Computed values

Crystal, Space group, Case, Theory, Remark, Result
N2STe2Y4, C2/m, mobile electrons, HSE06 with spin–orbit coupling, -, Seebeck coefficient α for a doping density of 1e+18/cm³ at 300 K -552 μV/K; Seebeck coefficient α for a doping density of 1e+19/cm³ at 300 K -355 μV/K; Seebeck coefficient α for a doping density of 1e+20/cm³ at 300 K -171 μV/K; Seebeck coefficient α for a doping density of 1e+21/cm³ at 300 K -30 μV/K
ZnRh2Se4, Fd-3m, electrons, HSE06 with spin–orbit coupling, -, Seebeck coefficient α for a doping density of 1e+18/cm³ at 300 K -502 μV/K; Seebeck coefficient α for a doping density of 1e+19/cm³ at 300 K -306 μV/K; Seebeck coefficient α for a doping density of 1e+20/cm³ at 300 K -135 μV/K; Seebeck coefficient α for a doping density of 1e+21/cm³ at 300 K -54 μV/K
Ba2AgScO4, P4/mmm, electrons, HSE06 with spin–orbit coupling, -, Seebeck coefficient α for a doping density of 1e+18/cm³ at 300 K -612 μV/K; Seebeck coefficient α for a doping density of 1e+19/cm³ at 300 K -415 μV/K; Seebeck coefficient α for a doping density of 1e+20/cm³ at 300 K -224 μV/K; Seebeck coefficient α for a doping density of 1e+21/cm³ at 300 K -66 μV/K
ordered Ba1.5Sr0.5YSbO6, R3, mobile electrons, r²SCAN with spin–orbit coupling, -, Seebeck coefficient α for a doping density of 1e+18/cm³ at 300 K -390 μV/K; Seebeck coefficient α for a doping density of 1e+19/cm³ at 300 K -202 μV/K; Seebeck coefficient α for a doping density of 1e+20/cm³ at 300 K -88 μV/K; Seebeck coefficient α for a doping density of 1e+21/cm³ at 300 K -43 μV/K
SmTaO4, P2/c, holes, HSE, -, Seebeck coefficient α for a doping density of 1e+18/cm³ at 300 K 592 μV/K; Seebeck coefficient α for a doping density of 1e+19/cm³ at 300 K 395 μV/K; Seebeck coefficient α for a doping density of 1e+20/cm³ at 300 K 208 μV/K; Seebeck coefficient α for a doping density of 1e+21/cm³ at 300 K 76 μV/K
BaBiFSe2, P4/nmm, p-type conduction, r²SCAN with spin–orbit coupling, "The undoped crystal's own electrons and holes change the coefficient by 10 μV/K or more up to 10¹⁹ per cm³ at 600 K and up to 10²⁰ at 900 K, and the second set's often at heavier doping and lower temperature too. Those values, of which some even have their sign reversed, hang on the gap, and on giving electrons and holes the same relaxation time. r2SCAN usually makes a gap too narrow. HSE06 gives these bands a gap of 0.54 eV", Seebeck coefficient α for a doping density of 1e+18/cm³ at 300 K 542 μV/K; Seebeck coefficient α for a doping density of 1e+19/cm³ at 300 K 347 μV/K; Seebeck coefficient α for a doping density of 1e+20/cm³ at 300 K 158 μV/K; Seebeck coefficient α for a doping density of 1e+21/cm³ at 300 K 64 μV/K
C12H12Br2CdN2O2, P-1, mobile electrons, HSE06 with spin–orbit coupling, -, Seebeck coefficient α for a doping density of 1e+18/cm³ at 300 K -604 μV/K; Seebeck coefficient α for a doping density of 1e+19/cm³ at 300 K -407 μV/K; Seebeck coefficient α for a doping density of 1e+20/cm³ at 300 K -217 μV/K; Seebeck coefficient α for a doping density of 1e+21/cm³ at 300 K -54 μV/K
RbKS, Pnma, holes, HSE06 with spin–orbit coupling, -, Seebeck coefficient α for a doping density of 1e+18/cm³ at 300 K 662 μV/K; Seebeck coefficient α for a doping density of 1e+19/cm³ at 300 K 465 μV/K; Seebeck coefficient α for a doping density of 1e+20/cm³ at 300 K 274 μV/K; Seebeck coefficient α for a doping density of 1e+21/cm³ at 300 K 122 μV/K
MgP2Sr2, Cmc2_1, mobile electrons, r²SCAN with spin–orbit coupling, -, Seebeck coefficient α for a doping density of 1e+18/cm³ at 300 K -406 μV/K; Seebeck coefficient α for a doping density of 1e+19/cm³ at 300 K -215 μV/K; Seebeck coefficient α for a doping density of 1e+20/cm³ at 300 K -71 μV/K; Seebeck coefficient α for a doping density of 1e+21/cm³ at 300 K -34 μV/K
Cu2TiS3, C2/m, holes, r²SCAN with spin–orbit coupling, "The undoped crystal's own electrons and holes change the coefficient by 10 μV/K or more up to 10¹⁹ per cm³ at 600 K and up to 10²⁰ at 900 K, and the second set's often at heavier doping and lower temperature too. Those values hang on the gap, and on giving electrons and holes the same relaxation time. r2SCAN usually makes a gap too narrow", Seebeck coefficient α for a doping density of 1e+18/cm³ at 300 K 588 μV/K; Seebeck coefficient α for a doping density of 1e+19/cm³ at 300 K 393 μV/K; Seebeck coefficient α for a doping density of 1e+20/cm³ at 300 K 210 μV/K; Seebeck coefficient α for a doping density of 1e+21/cm³ at 300 K 81 μV/K
LaPdScTe3, P2_1/m, p-type conduction, r²SCAN with spin–orbit coupling, "The undoped crystal's own electrons and holes change the coefficient by 10 μV/K or more up to 10²⁰ per cm³ at 300 K, up to 10²⁰ at 600 K and up to 10²⁰ at 900 K, and the second set's often at heavier doping and lower temperature too. Those values, of which some even have their sign reversed, hang on the overlap, and on giving electrons and holes the same relaxation time. r2SCAN can close a real gap. HSE06 gives these bands no gap", Seebeck coefficient α for a doping density of 1e+18/cm³ at 300 K -2 μV/K; Seebeck coefficient α for a doping density of 1e+19/cm³ at 300 K 0 μV/K; Seebeck coefficient α for a doping density of 1e+20/cm³ at 300 K 18 μV/K; Seebeck coefficient α for a doping density of 1e+21/cm³ at 300 K -1 μV/K
D022 TaAl3, I4/mmm, holes, r²SCAN with spin–orbit coupling, "The undoped crystal's own electrons and holes change the coefficient by 10 μV/K or more up to 10²¹ per cm³ at 300 K, up to 10²¹ at 600 K and up to 10²¹ at 900 K, and the second set's often at heavier doping and lower temperature too. Those values, of which some even have their sign reversed, hang on the overlap, and on giving electrons and holes the same relaxation time. HSE06 gives these bands no gap", Seebeck coefficient α for a doping density of 1e+18/cm³ at 300 K -13 μV/K; Seebeck coefficient α for a doping density of 1e+19/cm³ at 300 K -13 μV/K; Seebeck coefficient α for a doping density of 1e+20/cm³ at 300 K -8 μV/K; Seebeck coefficient α for a doping density of 1e+21/cm³ at 300 K 37 μV/K
CdSiSb2, I-42d, holes, HSE06 with spin–orbit coupling, -, Seebeck coefficient α for a doping density of 1e+18/cm³ at 300 K 324 μV/K; Seebeck coefficient α for a doping density of 1e+19/cm³ at 300 K 162 μV/K; Seebeck coefficient α for a doping density of 1e+20/cm³ at 300 K 75 μV/K